At the r²SCAN level, Zr2ON2 in Pbca shows a conventional cell volume of 1044 Å³ and a number of formula units Z of 16. According to GGA-PBEsol, ScAuGe in P4/nmm has a conventional cell volume of 127.1 Å³, a number of atoms in the cell of 6 and a volume per atom of 21.18 Å³. According to AM05, Zr₃TiO₈ in P4̄3m has a cell volume V (12 atoms) of 129.5 Å³. At the r²SCAN+D3(BJ)-ATM level, orthorhombic PVO₄ in Cmcm (remark: not the ground state) shows a unit-cell volume of 255.7 Å³ and a number of atoms in the cell of 24. According to GGA-PBEsol, Cs₂MgPbSe₂S₂ in C2 has a unit cell volume of 495.1 Å³ and a number of atoms in the cell of 16. At the HSE level, Ti₂SnO₅ in Cmcm shows a cell volume of 596.8 Å³ and a number of formula units Z of 4. According to vdW-DF3-opt2, InAsS₄ in P2/m has a volume of the unit cell of 125.0 Å³ and a number of atoms in the cell of 6. According to r²SCAN, Sc₂Pd₄ZnIn in R3̄m has a unit cell volume (hexagonal axes, Z = 3) of 398.4 Å³.